CoFe in Pm-3m; r²SCAN; volume of the unit cell: 22.89 Å³; number of formula units Z: 1; volume per atom: 11.45 Å³
S2SnZn in Cm; PBE+D3(BJ); volume of the unit cell (8 atoms): 168.4 Å³
HgS2Zn in P63mc; PBE+D3(BJ); volume of the unit cell: 181.2 Å³; number of formula units Z: 2
Au2CaSi2 in I4/mmm; r²SCAN; volume of the unit cell: 188.5 Å³; number of atoms in the cell: 10